According to B1WC, InSr2Te4Y (No. 10) has a calculated band gap of 0.58 eV.

At the r2SCAN+U level, CuMn2O5 (No. 15) shows an E_form of -1.50 eV per atom.

At the HSE06 hybrid DFT level, Ho2MgTiO6 (P21/c) (remark: 4f levels left out) shows a calculated band gap of 4.99 eV.

At the r2SCAN meta-GGA level, BaAu2Si2 (P4/nmm) shows a density of states at the Fermi energy of 0.46 per eV per atom.

At the optB86b-vdW level, SnTe2 (No. 164) shows an E_form of -0.13 eV per atom.

According to r2SCAN + spin-orbit coupling, ZnIr2S4 (Fd-3m) (remark: The undoped crystal's own electrons and holes change the coefficient by 10 μV/K or more up to 10¹⁸ per cm³ at 900 K, and the second set's often at heavier doping and lower temperature too. Those values hang on the gap, and on giving electrons and holes the same relaxation time. r2SCAN usually makes a gap too narrow. HSE06 gives these bands a gap of 2.13 eV) has an intrinsic carrier concentration at 900 K of 2.2e+17 cm^-3.

At the r2SCAN meta-GGA level, Al2La6S14Si (No. 143) shows a max. EO coefficient rij of 1.16 pm/V, a (n³r)_max of 17.1 pm/V and a largest electro-optic n³r normalised to the permittivity along the field of 0.95 pm/V.

At the r2SCAN meta-GGA level, Au3Ho3Sb4 (No. 220) shows an E_form of -0.92 eV per atom.

At the r2SCAN+rVV10 level, HfNa4Pu3Te8 (No. 166) shows a PDOS(EF) of plutonium 6d orbitals per eV per atom of Pu of 0.22, a PDOS(EF) of plutonium 5f orbitals per eV per atom of Pu of 2.26, a PDOS(EF) of hafnium 5d orbitals per eV per atom of Hf of 0.52, a PDOS(EF) of tellurium 5s orbitals per eV per atom of Te of 0.004 and a PDOS(EF) of tellurium 5p orbitals per eV per atom of Te of 0.036.

According to r2SCAN meta-GGA, Au7BiSr2 (No. 115) has a reflectance at 450 nm of 45 %, a reflectance at 550 nm of 53 %, a reflectance at 633 nm of 63 % and a reflectance at 650 nm of 63 %.

At the HSE06 hybrid DFT level, CaReN3 (C2/c) shows a calculated band gap of 2.84 eV.

According to r2SCAN+rVV10, AsBaNSr2 (No. 123) has a stiffness matrix element C11 of 114 GPa, a stiffness matrix element C12 of 25.1 GPa, a stiffness matrix element C13 of 15.1 GPa, a stiffness matrix element C33 of 111 GPa, a stiffness matrix element C44 of 28.1 GPa and a stiffness matrix element C66 of 42.7 GPa.